r2SCAN+U gives trigonal chromium potassium sulfate (KCr(SO$_{4}$)$_{2}$) in P$\bar{3}$, no. 147 (T/K = 300) a κ$_{L}$ at 100 nm grain size of 1.9 W/m-K, a lattice thermal diffusivity of 1.1 mm²/s and a volumetric specific heat at constant volume of 2.05 MJ/(m³ K).